* Na2ZrSi4O11 [C2/c]: r2SCAN formation energy from the elements -3.01 eV/atom
* ScIn2S4 [C2/m]: r2SCAN+rVV10 net magnetization 0.00 Bohr magnetons per atom